CoV2O6·4H2O [C2/c] was studied in r2SCAN+U, where its unit cell volume (84 atoms) equals 853.4 Å³ and its volume per atom equals 10.16 Å³.